A (001) film of CoSe2 (about 10 Å thick, with S for the outermost Se) was studied in PBEsol+DMFT, where its long-time d-shell moment in the paramagnet (maximum over sites) equals 0.373 μB, its largest instantaneous d-electron local moment equals 1.492 μB and its ratio of the quasiparticle effective mass to the band mass equals 1.358.
Within PET-OMat-S (machine-learned potential), Lu_Sc (site 3 of 3) in Sc5AsTe5 (#12) (1 in 20) is found to have a substitution energy E_sub of -0.12 eV.
the (010) PtSiS surface (#29) was studied in r²SCAN, where its surface formation energy equals 0.71 J/m².
Within r²SCAN, TiPt5Ga (#123) is found to have an imaginary part of the interband dielectric function at 0.5 eV of 7.4, an imaginary part of the interband dielectric function at 0.75 eV of 8.6, an imaginary part of the interband dielectric function at 1 eV of 17, an imaginary part of the interband dielectric function at 1.25 eV of 28, an imaginary part of the interband dielectric function at 1.5 eV of 31 and an imaginary part of the interband dielectric function at 2 eV of 39.
TiNbAuAl (#47) was studied in r²SCAN, where its imaginary part of the interband dielectric function at 0.5 eV equals 104, its imaginary part of the interband dielectric function at 0.75 eV equals 53, its imaginary part of the interband dielectric function at 1 eV equals 41, its imaginary part of the interband dielectric function at 1.25 eV equals 33, its imaginary part of the interband dielectric function at 1.5 eV equals 21 and its imaginary part of the interband dielectric function at 2 eV equals 16.
Within strained cells' levels (r2SCAN, without spin-orbit coupling), Ag2BeSiTe4 (#82) (temperature: 600, bands: hse06, carriers: electrons, doping: 19) is found to have an electron DP constant of 3.4 eV.
Within r²SCAN, Mg2HgSSe2 (#36) (on the lattice of Cd2HgSSe2) is found to have a theoretical min. direct gap of 1.795 eV.
Within r²SCAN, SnP3 (#25) (on the lattice of SnAs3) (remark: without LO-TO splitting) is found to have a top zone-centre optical mode of 344 cm⁻¹.
WMo2 (#63) was studied in r²SCAN, where its unscreened Drude plasma frequency ħω_p equals 7.91 eV, its lowest bare plasma energy over all polarisations equals 7.85 eV, its lowest plasmon frequency equals 10.93 eV, its αs (opaque sample) equals 35 %, its visible light transmittance of a 10 nm film equals 15 % and its width of the hyperbolic region equals 0.00 eV.
Within r2SCAN+D4, AgGeTe3 (#160) is found to have a decomposition energy (negative if stable) of 80 meV atom⁻¹ and a N(EF) of 0.53 per eV per atom.
Within r²SCAN, Ca2Ni12Si7 (P-6) is found to have a shear modulus of 47.3 GPa, a modulus of elasticity of 129 GPa, a transverse contraction ratio of 0.37, a density of 6.15 g/cm³, a hydrostatic bulk modulus of 162 GPa and an AU of 0.77.
Fr2UBr6 (#225) was studied in r2SCAN+U, where its theoretical minimum direct band gap equals 1.82 eV and its theoretical band gap including spin-orbit coupling equals 1.57 eV.
Within r²SCAN, the (100) ordered Cd0.2Zn0.8Se surface (#119) (top layer CdZn4Se5, then CdZn4Se5, from the bulk band edges) is found to have a surface ionization energy of 5.91 eV.
Ta3Ti2CN4 (P3m1) was studied in HSE, where its electronic density of states near the Fermi level (within about 0.2 eV) equals 0.171 states/eV per atom, its spin polarisation near the Fermi level equals 34.14 % and its largest local spin magnetic moment μ_spin equals 0.599 μB.
Within HSE06 + spin-orbit coupling, hole carriers in hexagonal SrAl2O4 (#173) is found to have a thermopower S with 1e+18 carriers/cm³ at 600 K of 740 μV K⁻¹, a thermopower S with 1e+19 carriers/cm³ at 600 K of 542 μV K⁻¹, a thermopower S with 1e+20 carriers/cm³ at 600 K of 344 μV K⁻¹ and a thermopower S with 1e+21 carriers/cm³ at 600 K of 152 μV K⁻¹.
Within r²SCAN, Fe5Te4 (#12) is found to have an avg. Bader vol. (Fe) of 12.0 Å³ and an avg. Bader vol. (Te) of 30.4 Å³.